Calculated properties

Ca₂₆CrF₅₄ (Immm) was studied in r²SCAN, where its unit-cell volume equals 2161 Å³ and its number of formula units Z equals 2. WAg (Cmmm) was studied in EAM (force field), where its unit-cell volume equals 68.08 Å³ and its number of atoms in the cell equals 4. Rb₂TlLuF₆ (P2₁) was studied in HSE, where its unit-cell volume (20 atoms) equals 420.2 Å³. Within r²SCAN, SrCd₆Zn₃Ag (P-6m2) is found to have a unit-cell volume of 235.0 Å³ and a number of atoms in the cell of 11. KNa₂ (P6₃/mmc) was studied in r²SCAN, where its unit-cell volume (12 atoms) equals 592.6 Å³. Within r²SCAN, WNiRu (Pnma) is found to have a unit-cell volume of 159.7 Å³ and a number of atoms in the cell of 12. Within r2SCAN+U, Ti₂O₃ (Pca2₁) is found to have a unit-cell volume of 425.6 Å³ and a number of atoms in the cell of 40. AgZnPS₄ (I-4) was studied in GGA-PBEsol, where its unit-cell volume equals 299.2 Å³, its number of atoms in the cell equals 14 and its volume per atom equals 21.37 Å³. Within r²SCAN, K₅AuO₂I₂ (I4/mmm) is found to have a unit-cell volume of 553.2 Å³ and a number of formula units Z of 2. Within GGA-PBE, matteuccite (NaHSO₄·H₂O) is found to have a unit-cell volume (Z = 4) of 457.2 Å³. Ba₂SrAg (Cmcm) was studied in r²SCAN, where its unit-cell volume (16 atoms) equals 764.6 Å³. Within r²SCAN, Hf2BBi (R-3m) is found to have a unit-cell volume (hexagonal axes, 12 atoms) of 232.9 Å³. CuHg₂BS₄ (C2) was studied in r²SCAN, where its unit-cell volume (Z = 2) equals 308.2 Å³. Within r2SCAN+rVV10, Bi₁₅AuGe₁₆Te₄₈ (C2) is found to have a unit-cell volume of 5419 Å³ and a number of atoms in the cell of 160. In₂AlP₃ (I-4m2) was studied in PW91, where its unit-cell volume equals 291.7 Å³, its number of atoms in the cell equals 12 and its volume per atom equals 24.31 Å³. Cr3Si-type Nb₃Rh was studied in HSE12+SOC, where its unit-cell volume equals 134.2 Å³, its number of atoms in the cell equals 8 and its volume per atom equals 16.78 Å³. Cu₂ZnGe₂ (P3m1) was studied in r²SCAN, where its unit-cell volume equals 1235 Å³ and its number of atoms in the cell equals 75. Within r²SCAN, KNa₂GdBr₆ (R3) is found to have a unit-cell volume (hexagonal axes, Z = 3) of 1005 Å³. Within rev-vdW-DF2, alpha-CF₄ is found to have a unit-cell volume of 268.6 Å³ and a number of atoms in the cell of 20. Zr₃NiGe₂Si₂ (Pmm2) was studied in PET-OMat-S (machine-learned potential), where its unit-cell volume equals 139.2 Å³ and its number of formula units Z equals 1. ZnAl₂S₄ (Fd-3m) was studied in r²SCAN, where its unit-cell volume (56 atoms) equals 1005 Å³ and its volume per atom equals 17.95 Å³. LiFe₆Si₃Ge (R3m) was studied in GGA-PBEsol, where its unit-cell volume (hexagonal axes) equals 387.6 Å³ and its number of formula units Z equals 3. Within DFT-LDA, MgCd3HgTe5 (R3m) is found to have a unit-cell volume (hexagonal axes) of 1006 Å³, a number of atoms in the cell of 30 and a volume per atom of 33.54 Å³. Within PET-OMat-S (machine-learned potential), TiNb3C2N2 (P-6m2) is found to have a unit-cell volume (8 atoms) of 86.74 Å³. Within r2SCAN+U, Ag₃CoF₆ (P2₁/c) is found to have a unit-cell volume of 273.4 Å³ and a number of atoms in the cell of 20. Sn₄GeS₃Te₂ (Cm) was studied in GGA-PBEsol, where its unit-cell volume (20 atoms) equals 511.3 Å³ and its volume per atom equals 25.56 Å³. Within r²SCAN, KPt4Zn2 (P4/mmm) is found to have a unit-cell volume (7 atoms) of 137.0 Å³ and a volume per atom of 19.57 Å³. Within r²SCAN, TiNiAl (P6₃/mmc) is found to have a unit-cell volume of 82.19 Å³, a number of formula units Z of 2 and a volume per atom of 13.70 Å³. KRuO₃ (Pm-3m) was studied in SevenNet-l3i5 (machine-learned potential), where its unit-cell volume (Z = 1) equals 60.97 Å³ and its volume per atom equals 12.19 Å³. Within r²SCAN, KSrRu₂O₆ (I4/mmm) is found to have a unit-cell volume of 481.6 Å³, a number of atoms in the cell of 40 and a volume per atom of 12.04 Å³. Within HSE, Ca2SnGeO6 (I4/m) is found to have a unit-cell volume of 228.0 Å³, a number of atoms in the cell of 20 and a volume per atom of 11.40 Å³. Within GGA-PBEsol, Pt₈CuAg₃Ga₄ (Immm) is found to have a unit-cell volume (Z = 2) of 471.1 Å³.